First-principles data

Calculations on Zn2P2O7 (P-1, triclinic) with r2SCAN meta-GGA yield a bulk modulus of 92 GPa.